DFT results

Crystal  Symmetry  Functional  Volume [Å³/atom]
TlCdBiCl6  P312  HSE06  33.4
orthorhombic NaNd4N2I7  Pna2_1  r2SCAN+rVV10  32.5